With r2SCAN, we obtain for In2SnS5 (P1) a hole mass (harmonic mean over directions) of 0.904 m_e. Calculations on RbAcSeTe (#160) (on the lattice of KAcSeTe) with PBEsol yield a static permittivity of 11. Calculations on Ag6SbAsO8 (P23) with HSE06 yield a highest zone-centre vibration of the computed cell of 786.7 cm⁻¹. With r2SCAN, we obtain for the cesium potassium cadmium fluoride CsKCdF₄ (#107) a nearest neighbours (Cd–F) of 2.19 Å, a nearest neighbours (Cs–F) of 2.76 Å and a nearest neighbours (K–F) of 2.82 Å.